Computed values

According to r2SCAN+rVV10, monoclinic Ta3SBr7 in Cm has an isochoric heat capacity (50 K) of 90 J/(mol K), an isochoric heat capacity (100 K) of 182 J/(mol K), an isochoric heat capacity (200 K) of 242 J/(mol K), an isochoric heat capacity (298 K) of 258 J/(mol K), an isochoric heat capacity (600 K) of 271 J/(mol K) and an isochoric heat capacity (1000 K) of 273 J/(mol K).

According to r2SCAN meta-GGA, triclinic BaP8 in P-1 has an isochoric heat capacity (50 K) of 45.0 J/(mol K), an isochoric heat capacity (100 K) of 98.1 J/(mol K), an isochoric heat capacity (200 K) of 162.9 J/(mol K), an isochoric heat capacity (298 K) of 191.7 J/(mol K), an isochoric heat capacity (600 K) of 215.1 J/(mol K) and an isochoric heat capacity (1000 K) of 221.4 J/(mol K).